Simulation summary

Crystal, Symmetry, Method, Result
GaLa₂Ge, Fm3̄m, GGA-PBEsol, unit cell volume (16 atoms) 406.4 Å³
Cu₂W, P6/mmm, GGA-PBEsol, unit cell volume 38.13 Å³; number of atoms in the cell 3
BiY₂O₂, I4/mmm, MACE-MPA-0 (machine-learned potential), unit cell volume (10 atoms) 205.4 Å³; volume per atom 20.54 Å³
AlSc₂N₃, P4/mmm, GGA-PBEsol, unit cell volume 124.1 Å³; number of formula units Z 2
AlBP2, Cm, GGA-PBEsol, unit cell volume (16 atoms) 274.6 Å³; volume per atom 17.16 Å³
CdCN2, C2/m, PET-MAD-S 1.6 (machine-learned potential), unit cell volume (8 atoms) 105.5 Å³
A15 CoV₃, -, GGA-PBEsol, unit cell volume (8 atoms) 96.71 Å³; volume per atom 12.09 Å³
Ir₃Pd₂RuSi₃, Amm2, GGA-PBEsol, unit cell volume 250.7 Å³; number of atoms in the cell 18
Zn₂RbCsSbP, P3̄m1, GGA-PBEsol, unit cell volume (12 atoms) 366.5 Å³
Ni₃RuY₄, P4/mmm, HSE06 hybrid DFT, unit cell volume 153.9 Å³; number of atoms in the cell 8
SnSr₂O₄, P2₁/c, GGA-PBEsol, unit cell volume 455.4 Å³; number of formula units Z 4
Nd2S2Te, I4/mmm, PET-OMat-S (machine-learned potential), unit cell volume (Z = 2) 296.6 Å³; volume per atom 29.66 Å³
GaIn₃Ni₈Fe₄, Pm3̄m, r2SCAN meta-GGA, unit cell volume 205.6 Å³; number of formula units Z 1
CdTl₄I₆, P4/mnc, vdW-DF-cx, unit cell volume (22 atoms) 784.3 Å³; volume per atom 35.65 Å³
Ti₂O₃, C2/m, SevenNet-l3i5 (machine-learned potential), unit cell volume 108.0 Å³; number of formula units Z 2
Sn3N4, I-43d, optB88-vdW, unit cell volume 426.7 Å³; number of formula units Z 4